Calculated properties

* CaFeRuO4 (space group P63mc): r2SCAN+U (remark: the magnetic order is undecided) net moment 0.00 μB per atom
* VNa6Br8 (space group #225): r2SCAN+U+rVV10 site moments (V) 2.62 μB
* CuBiSr2O6 (space group #12): r2SCAN meta-GGA energy above hull 60 meV/atom, cohesive energy 4.48 eV/atom, density 6.37 g/cm³, formation energy with spin-orbit coupling -1.751 eV/atom
* amorphous C90Si10 at 2.062 g/cm³: r2SCAN+rVV10 (remark: a learned potential made the glass; this method failed its lab check; its conductivities tend to be low) Allen-Feldman thermal conductivity at 300 K 1.41 W/(m K), thermal diffusivity at 300 K 0.887 mm²/s